According to r²SCAN+rVV10, DyAlCO (R-3m) has a unit cell volume (hexagonal axes) of 311.8 Å³ and a number of atoms in the cell of 24.
At the RPBE level, trigonal FeMnTe2 (P-3m1, #164) (remark: doubtful) shows a cell volume V of 93.17 Å³ and a number of formula units Z of 1.
According to r²SCAN+U+rVV10, rhombohedral SnMnMg2O6 (R3, #146) has a conventional cell volume (hexagonal axes, Z = 3) of 306.6 Å³.
At the HSE06 hybrid DFT level, tetragonal Pd2YbSi2 (I4/mmm, #139) shows a unit cell volume (Z = 2) of 173.2 Å³.
According to r²SCAN+D3(BJ), tetragonal AlNaCs2Br5F (I4mm, #107) has a unit cell volume (Z = 2) of 584.0 Å³.
According to PET-OMat-S (machine-learned potential), orthorhombic TiPbO3 (Amm2, #38) has a volume of the unit cell of 130.5 Å³ and a number of atoms in the cell of 10.
According to PET-OMAD-S (machine-learned potential), rhombohedral Mo3Ta (R-3m, #166) has a volume of the unit cell (hexagonal axes) of 190.0 Å³ and a number of formula units Z of 3.
According to CHGNet 0.3.0 (machine-learned potential), rhombohedral CuPdSr2 (R3m, #160) has a unit cell volume (hexagonal axes) of 382.8 Å³ and a number of atoms in the cell of 12.
According to r2SCAN meta-GGA, Y6Mg23Ru (Fm-3m) has a conventional cell volume of 2922 Å³ and a number of formula units Z of 4.
According to r²SCAN+rVV10, cubic AlPtLi2 (F-43m, #216) has a cell volume V (16 atoms) of 215.5 Å³.
At the PET-OMat-S (machine-learned potential) level, monoclinic Al2InPd2 (C2/m, #12) shows a unit cell volume of 179.7 Å³ and a number of atoms in the cell of 10.
According to Stillinger-Weber (force field), Hg6SeTe5 (Pmm2) has a volume of the unit cell of 392.5 Å³ and a number of atoms in the cell of 12.
At the HSE06 hybrid DFT level, orthorhombic Ni2ZnLu2 (Immm, #71) shows a unit-cell volume (10 atoms) of 176.1 Å³.
At the r2SCAN meta-GGA level, WMoCSi (Pmm2) shows a unit cell volume of 51.52 Å³ and a number of formula units Z of 1.
At the r2SCAN meta-GGA level, aluminogermanate sodalite Al3Li4Ge3O12I shows a unit cell volume of 664.2 Å³ and a number of atoms in the cell of 46.
At the DFT (PBEsol) level, Pb3HgSe4 (P4/mmm) shows a cell volume V (Z = 1) of 215.9 Å³.
According to HSE06 hybrid DFT, orthorhombic Au5Cr3 (Cmmm, #65) (remark: not the ground state) has a cell volume (Z = 2) of 277.9 Å³.
According to PET-OMat-S (machine-learned potential), ideal β-cristobalite GeO2 (Fd-3m) has a cell volume of 509.4 Å³, a number of formula units Z of 8 and a volume per atom of 21.23 Å³.
According to DFT (PBEsol), orthorhombic Al2SnGeP4 (Fmm2, #42) has a volume of the unit cell of 662.0 Å³ and a number of formula units Z of 4.
According to r²SCAN+rVV10, rhombohedral HfMnBr6 (R-3, #148) has a volume of the unit cell (hexagonal axes) of 669.9 Å³ and a number of atoms in the cell of 24.
According to r2SCAN meta-GGA, cubic Laves phase Al2Ca has a cell volume V (24 atoms) of 505.7 Å³ and a volume per atom of 21.07 Å³.
At the r²SCAN+rVV10 level, monoclinic PtNaSeS (C2/m, #12) shows a volume of the conventional unit cell (Z = 4) of 310.7 Å³.
According to DFT (PBEsol), monoclinic SnPb2Hg (Cm, #8) has a conventional cell volume (Z = 2) of 219.9 Å³ and a volume per atom of 27.49 Å³.
According to DFT (PBEsol), tetragonal NiCo3Ta4Ti8 (I4/mmm, #139) has a unit-cell volume (32 atoms) of 474.6 Å³.
At the HSE06 hybrid DFT level, rhombohedral PbSn2Si (R3m, #160) shows a conventional cell volume (hexagonal axes, Z = 6) of 778.3 Å³.
According to r²SCAN+rVV10, orthorhombic In2ZnGeN4 (Pmn2_1, #31) has a unit cell volume (16 atoms) of 212.2 Å³.
At the r²SCAN+rVV10 level, trigonal Ga3InSe3S (P3m1, #156) shows a cell volume of 200.2 Å³ and a number of atoms in the cell of 8.
At the r²SCAN+U level, VOF (Ama2) shows a cell volume of 528.0 Å³ and a number of atoms in the cell of 48.
At the SevenNet-0 (machine-learned potential) level, Sr2TiZrO6 (P4/mmm) shows a unit cell volume of 136.1 Å³ and a number of formula units Z of 1.
At the mBEEF level, Ti3MoSi2 (P4/mmm) shows a unit cell volume (Z = 1) of 89.46 Å³.
At the r2SCAN meta-GGA level, tetragonal In2Ni6C (P4/mmm, #123) shows a unit cell volume (Z = 1) of 107.4 Å³.
According to r²SCAN+rVV10, rhombohedral KGeSb (R3m, #160) has a unit cell volume (hexagonal axes, Z = 3) of 283.6 Å³ and a volume per atom of 31.51 Å³.